At the r2SCAN level, Sc5As2S (Pnma) shows an elastic stiffness constant C11 of 163 GPa, an elastic stiffness constant C12 of 75.2 GPa, an elastic stiffness constant C13 of 43.1 GPa, an elastic stiffness constant C22 of 170 GPa, an elastic stiffness constant C23 of 75.4 GPa and an elastic stiffness constant C33 of 148 GPa.
According to PBEsol, PtAl4Si (R-3m, No. 166) has a cell volume per atom of 17 Å^3/atom.
According to r2SCAN+rVV10 shifted to the HSE06 gap, Rb4SiTe4 (P42/nmc, No. 137) has a n∞ of 2.09, an electronic dielectric constant of 4.37, a RI at 589 nm of 2.23, a long-wavelength Δn of 0.029, a Δn at 589 nm of 0.040 and a photon energy at which the direct absorption coefficient reaches 1 μm⁻¹ of 2.74 eV.
At the HSE06 level, GdIrIn (P31m, No. 157) shows a mean density of states in a window of roughly ±0.4 eV centred on EF of 0.521 states/eV per atom, an electron spin polarization in an energy window around EF of 10.50 % and a maximum spin magnetic moment on a single atom of 7.131 μB.
At the r2SCAN+SOC level, free carriers (electrons) in Ca2Pd3O8 (R-3m, No. 166) (remark: The undoped crystal's own electrons and holes change the coefficient by 10 μV/K or more up to 10¹⁸ per cm³ at 900 K, and the second set's often at heavier doping and lower temperature too. Those values hang on the gap, and on giving electrons and holes the same relaxation time. r2SCAN usually makes a gap too narrow. HSE06 gives these bands a gap of 2.78 eV) shows a Seebeck coefficient S at T = 300 K and doping concentration 1e+18 cm⁻³ of -706 μV K⁻¹, a Seebeck coefficient S at T = 300 K and doping concentration 1e+19 cm⁻³ of -508 μV K⁻¹, a Seebeck coefficient S at T = 300 K and doping concentration 1e+20 cm⁻³ of -310 μV K⁻¹ and a Seebeck coefficient S at T = 300 K and doping concentration 1e+21 cm⁻³ of -121 μV K⁻¹.
According to r2SCAN, Ga2STe2 (Cc, No. 9) has a calculated band gap of 1.9 eV.
At the r2SCAN+D3(BJ) level, Hf4Pd4BiSb3 (Fmm2, No. 42) shows a cell volume per atom of 22 Å^3/atom.
According to r2SCAN+rVV10, chalcopyrite cadmium tin arsenide (remark: without LO-TO splitting) has an ω_max(Γ) of 231 cm^-1.
According to r2SCAN, a WSi2 contact to InAlAs2(110) has a specific interface energy γi of 1.85 J/m^2.
According to r2SCAN, La2Au2SnSi (P3m1, No. 156) has an abs. cross section per particle volume (small sphere in water, 400–700 nm) of 17 μm²/μm³ and an abs. cross section per particle volume (small sphere in water, 700–1350 nm) of 4.7 μm²/μm³.
According to r2SCAN, ordered AlAs0.5Sb0.5 (P-4m2, No. 115) (-0.5% uniaxial strain along [110]) has a lattice parameter along the a axis of 4.185 Å, a c-axis length of 5.945 Å, a volumetric mass density of 3.997 g/cm³, an average distance from each atom to its closest neighbor of 2.535 Å, a minimum first-shell distance around As of 2.502 Å and a maximum first-shell bond length around arsenic of 2.502 Å.
At the r2SCAN level, Ca2YAgAu2In3 (Amm2) shows an average QTAIM atomic volume of Ca of 13.9 Å^3, an average QTAIM atomic volume of Y of 16.4 Å^3, an average QTAIM atomic volume of Ag of 23.8 Å^3, an average QTAIM atomic volume of Au of 31.6 Å^3 and an average QTAIM atomic volume of In of 26.3 Å^3.